Computed values

DFT-r2SCAN predicts that CaSc5In6 (Immm) has an energy above hull of 62 meV/atom, a cohesive energy of 3.55 eV/atom, a states at Fermi level of 0.53 per eV per atom, an unenhanced Sommerfeld coefficient of 15.0 mJ/(mol K²) and a density of 5.71 g/cm³. r²SCAN+rVV10 predicts that amorphous Sn–Ge–Ga–O (26.6 at.% Sn, 5.4 at.% Ge, 1.7 at.% Ga and 66.4 at.% O) (remark: a learned potential made the glass) has a vibrational entropy at 300 K of 2.32 k_B per atom and a zero-point energy of 70.7 meV/atom. DFT-r2SCAN gives NZP-type CaZr4(PO4)6 an isochoric heat capacity (50 K) of 102 J/(mol K), an isochoric heat capacity (100 K) of 245 J/(mol K), an isochoric heat capacity (200 K) of 448 J/(mol K), an isochoric heat capacity (298 K) of 574 J/(mol K), an isochoric heat capacity (600 K) of 752 J/(mol K) and an isochoric heat capacity (1000 K) of 822 J/(mol K). DFT-r2SCAN gives Ti2SbP (P6_3/mmc) an energy above hull of 0.0 meV/atom, a cohesive energy of 4.84 eV/atom, a states at Fermi level of 0.35 per eV per atom, an unenhanced Sommerfeld coefficient of 3.28 mJ/(mol K²), a density of 5.72 g/cm³ and a formation energy with spin-orbit coupling of -1.016 eV/atom. DFT-r2SCAN gives Sc4RuGa3 (Pmm2) an energy above hull of 79 meV/atom, a cohesive energy of 4.48 eV/atom, a states at Fermi level of 0.66 per eV per atom, an unenhanced Sommerfeld coefficient of 12.56 mJ/(mol K²) and a density of 5.36 g/cm³. DFT-r2SCAN gives BaSn2 (P-3m1) an isochoric heat capacity (50 K) of 42.6 J/(mol K), an isochoric heat capacity (100 K) of 63.3 J/(mol K), an isochoric heat capacity (200 K) of 71.7 J/(mol K), an isochoric heat capacity (298 K) of 73.2 J/(mol K), an isochoric heat capacity (600 K) of 74.4 J/(mol K) and an isochoric heat capacity (1000 K) of 74.7 J/(mol K). PBEsol+DMFT predicts that W4Mo3 (I4/mmm) (uniaxial strain ε = -1% along [110]) has an electronic heat capacity coefficient γ of 9.583 mJ/(mol K²). DFT-r2SCAN predicts that Cu6Sn5:Ni (3 Ni_Cu per 12 Cu sites) has a volume change on forming from the elements of -7.92 %, a heat of formation of -0.120 eV/atom and an energy above competing phases of -0.013 eV/atom.